Simulation summary

r2SCAN meta-GGA predicts that Ba₂Pt₆BSb in R3̄m has an ε2 at 3 eV excluding the intraband (Drude) term of 9.2 and an ε2 at 5 eV excluding the intraband (Drude) term of 5.4. r2SCAN+rVV10 predicts that Ca₂LaCu₂Ge₂ (calcium lanthanum copper germanide) in R3̄m has an ε2 at 3 eV excluding the intraband (Drude) term of 6.7 and an ε2 at 5 eV excluding the intraband (Drude) term of 6.6. r2SCAN meta-GGA predicts that W₂Mo intermetallic in I4/mmm has an ε2 at 0.5 eV excluding the intraband (Drude) term of 20, an ε2 at 0.75 eV excluding the intraband (Drude) term of 25, an ε2 at 1 eV excluding the intraband (Drude) term of 21, an ε2 at 1.25 eV excluding the intraband (Drude) term of 17, an ε2 at 1.5 eV excluding the intraband (Drude) term of 19 and an ε2 at 2 eV excluding the intraband (Drude) term of 28. r2SCAN meta-GGA predicts that Ag₇Zn₂Ga₃ intermetallic in P2/m has an ε2 at 0.5 eV excluding the intraband (Drude) term of 151, an ε2 at 0.75 eV excluding the intraband (Drude) term of 76, an ε2 at 1 eV excluding the intraband (Drude) term of 49, an ε2 at 1.25 eV excluding the intraband (Drude) term of 39, an ε2 at 1.5 eV excluding the intraband (Drude) term of 27 and an ε2 at 2 eV excluding the intraband (Drude) term of 14. r2SCAN meta-GGA gives WTcIr2 in Cmcm an ε2 at 3 eV excluding the intraband (Drude) term of 37 and an ε2 at 5 eV excluding the intraband (Drude) term of 15. r2SCAN meta-GGA predicts that YZn₂Al₃ intermetallic in C2/m has an ε2 at 0.5 eV excluding the intraband (Drude) term of 77, an ε2 at 0.75 eV excluding the intraband (Drude) term of 59, an ε2 at 1 eV excluding the intraband (Drude) term of 53, an ε2 at 1.25 eV excluding the intraband (Drude) term of 51, an ε2 at 1.5 eV excluding the intraband (Drude) term of 43 and an ε2 at 2 eV excluding the intraband (Drude) term of 33. r2SCAN meta-GGA gives VNi6Cu2 in P-62m an ε2 at 3 eV excluding the intraband (Drude) term of 15 and an ε2 at 5 eV excluding the intraband (Drude) term of 6.6. r2SCAN meta-GGA gives YMgAu₂Al₂ intermetallic in P3̄m1 an ε2 at 3 eV excluding the intraband (Drude) term of 12 and an ε2 at 5 eV excluding the intraband (Drude) term of 7.3. r2SCAN meta-GGA gives ScNi₄As₂ (scandium nickel arsenide) in P4₂/mnm an ε2 at 3 eV excluding the intraband (Drude) term of 11 and an ε2 at 5 eV excluding the intraband (Drude) term of 7.8. r2SCAN meta-GGA gives VAgAu2 in P4/mmm an ε2 at 3 eV excluding the intraband (Drude) term of 8.0 and an ε2 at 5 eV excluding the intraband (Drude) term of 5.4. r2SCAN meta-GGA gives Ba₂Pd₆AlSn intermetallic in C2/m an ε2 at 3 eV excluding the intraband (Drude) term of 9.3 and an ε2 at 5 eV excluding the intraband (Drude) term of 4.0. r2SCAN meta-GGA predicts that Ti₅SiSb₃ in P6₃/mcm has an ε2 at 0.5 eV excluding the intraband (Drude) term of 71, an ε2 at 0.75 eV excluding the intraband (Drude) term of 54, an ε2 at 1 eV excluding the intraband (Drude) term of 48, an ε2 at 1.25 eV excluding the intraband (Drude) term of 33, an ε2 at 1.5 eV excluding the intraband (Drude) term of 23 and an ε2 at 2 eV excluding the intraband (Drude) term of 16. r2SCAN meta-GGA gives Ti₅VRu₆ intermetallic in Immm an ε2 at 3 eV excluding the intraband (Drude) term of 29 and an ε2 at 5 eV excluding the intraband (Drude) term of 15. r2SCAN+rVV10 gives Au3SbTe in R3m an ε2 at 3 eV excluding the intraband (Drude) term of 14 and an ε2 at 5 eV excluding the intraband (Drude) term of 8.7. r2SCAN meta-GGA predicts that HfAgZn₁₄ intermetallic in Amm2 has an ε2 at 3 eV excluding the intraband (Drude) term of 17 and an ε2 at 5 eV excluding the intraband (Drude) term of 3.4. r2SCAN meta-GGA gives Y₆NiAl₂ intermetallic in P6̄2m an ε2 at 3 eV excluding the intraband (Drude) term of 9.7 and an ε2 at 5 eV excluding the intraband (Drude) term of 6.7. r2SCAN meta-GGA gives ScAu₈Ga₂ intermetallic in C2/m an ε2 at 0.5 eV excluding the intraband (Drude) term of 59, an ε2 at 0.75 eV excluding the intraband (Drude) term of 70, an ε2 at 1 eV excluding the intraband (Drude) term of 57, an ε2 at 1.25 eV excluding the intraband (Drude) term of 52, an ε2 at 1.5 eV excluding the intraband (Drude) term of 39 and an ε2 at 2 eV excluding the intraband (Drude) term of 27. r2SCAN meta-GGA predicts that La₃Y₃MgS₈ (lanthanum yttrium magnesium sulfide) in R3̄m has an ε2 at 0.5 eV excluding the intraband (Drude) term of 3.7, an ε2 at 0.75 eV excluding the intraband (Drude) term of 1.2, an ε2 at 1 eV excluding the intraband (Drude) term of 0.74, an ε2 at 1.25 eV excluding the intraband (Drude) term of 1.1, an ε2 at 1.5 eV excluding the intraband (Drude) term of 2.2 and an ε2 at 2 eV excluding the intraband (Drude) term of 1.6. r2SCAN meta-GGA predicts that NaLaGa₄ intermetallic in P6̄m2 has an ε2 at 0.5 eV excluding the intraband (Drude) term of 3.0, an ε2 at 0.75 eV excluding the intraband (Drude) term of 5.4, an ε2 at 1 eV excluding the intraband (Drude) term of 22, an ε2 at 1.25 eV excluding the intraband (Drude) term of 43, an ε2 at 1.5 eV excluding the intraband (Drude) term of 47 and an ε2 at 2 eV excluding the intraband (Drude) term of 40. r2SCAN+rVV10 predicts that Y6Sb2As3Te in C2/m has an ε2 at 3 eV excluding the intraband (Drude) term of 9.9 and an ε2 at 5 eV excluding the intraband (Drude) term of 9.6. r2SCAN meta-GGA gives Zn₈Ga₂Al intermetallic in C2/m an ε2 at 3 eV excluding the intraband (Drude) term of 15 and an ε2 at 5 eV excluding the intraband (Drude) term of 2.1. r2SCAN meta-GGA gives Ca2NiRuSn4 in Amm2 an ε2 at 3 eV excluding the intraband (Drude) term of 15 and an ε2 at 5 eV excluding the intraband (Drude) term of 8.6. r2SCAN meta-GGA predicts that PdAuZn₄ intermetallic in C2/m has an ε2 at 3 eV excluding the intraband (Drude) term of 7.9 and an ε2 at 5 eV excluding the intraband (Drude) term of 4.3. r2SCAN meta-GGA gives La₂AuGa₁₀ intermetallic in I4/mmm an ε2 at 3 eV excluding the intraband (Drude) term of 19 and an ε2 at 5 eV excluding the intraband (Drude) term of 6.0. r2SCAN meta-GGA predicts that Rh₃Zn₂Ga intermetallic in P4/mmm has an ε2 at 3 eV excluding the intraband (Drude) term of 12 and an ε2 at 5 eV excluding the intraband (Drude) term of 4.5. r2SCAN meta-GGA predicts that BaCaAl in I4mm has an ε2 at 3 eV excluding the intraband (Drude) term of 6.2 and an ε2 at 5 eV excluding the intraband (Drude) term of 3.3. r2SCAN meta-GGA predicts that Zr₃PdAl₃Ge₂ (zirconium palladium aluminum germanide) in P6̄2m has an ε2 at 3 eV excluding the intraband (Drude) term of 18 and an ε2 at 5 eV excluding the intraband (Drude) term of 11. r2SCAN meta-GGA gives LaAu₁₀Al₂ intermetallic in Fmmm an ε2 at 3 eV excluding the intraband (Drude) term of 7.5 and an ε2 at 5 eV excluding the intraband (Drude) term of 6.0. r2SCAN meta-GGA gives YZrNi4Ga2 in P-6m2 an ε2 at 0.5 eV excluding the intraband (Drude) term of 78, an ε2 at 0.75 eV excluding the intraband (Drude) term of 37, an ε2 at 1 eV excluding the intraband (Drude) term of 18, an ε2 at 1.25 eV excluding the intraband (Drude) term of 19, an ε2 at 1.5 eV excluding the intraband (Drude) term of 22 and an ε2 at 2 eV excluding the intraband (Drude) term of 15. r2SCAN meta-GGA predicts that PdZn₃ intermetallic in I4/mmm has an ε2 at 3 eV excluding the intraband (Drude) term of 8.6 and an ε2 at 5 eV excluding the intraband (Drude) term of 7.2. r2SCAN meta-GGA gives Ca₂Zn₅Ga intermetallic in Cmcm an ε2 at 0.5 eV excluding the intraband (Drude) term of 101, an ε2 at 0.75 eV excluding the intraband (Drude) term of 70, an ε2 at 1 eV excluding the intraband (Drude) term of 49, an ε2 at 1.25 eV excluding the intraband (Drude) term of 31, an ε2 at 1.5 eV excluding the intraband (Drude) term of 21 and an ε2 at 2 eV excluding the intraband (Drude) term of 14. r2SCAN meta-GGA predicts that Nb₂Ni₂Ru intermetallic in P4/mbm has an ε2 at 0.5 eV excluding the intraband (Drude) term of 75, an ε2 at 0.75 eV excluding the intraband (Drude) term of 51, an ε2 at 1 eV excluding the intraband (Drude) term of 41, an ε2 at 1.25 eV excluding the intraband (Drude) term of 32, an ε2 at 1.5 eV excluding the intraband (Drude) term of 25 and an ε2 at 2 eV excluding the intraband (Drude) term of 30.